{"compound": "amorphous Ta0.68Zr0.18Al0.14O2.27", "method": "r2SCAN+rVV10", "remark": "a learned potential made the glass", "harmonic heat capacity (500 K) [J/(g K)]": 0.397, "harmonic heat capacity (600 K) [J/(g K)]": 0.413}
{"compound": "amorphous Sn0.05Ge0.5Sb0.15Te0.3", "method": "r2SCAN+rVV10", "remark": "a learned potential made the glass", "harmonic heat capacity (500 K) [J/(g K)]": 0.249, "harmonic heat capacity (600 K) [J/(g K)]": 0.250}
{"compound": "Fe–B glass (70 at.% Fe and 30 at.% B)", "method": "r2SCAN", "remark": "a learned potential made the glass", "harmonic heat capacity (500 K) [J/(g K)]": 0.546, "harmonic heat capacity (600 K) [J/(g K)]": 0.558}
{"compound": "amorphous Ti0.46Nb0.32Ta0.22O2.27", "method": "r2SCAN+rVV10", "remark": "a learned potential made the glass", "harmonic heat capacity (100 K) [J/(g K)]": 0.184, "harmonic heat capacity (150 K) [J/(g K)]": 0.284, "harmonic heat capacity (200 K) [J/(g K)]": 0.363, "harmonic heat capacity (250 K) [J/(g K)]": 0.423, "harmonic heat capacity (300 K) [J/(g K)]": 0.467, "harmonic heat capacity (400 K) [J/(g K)]": 0.525}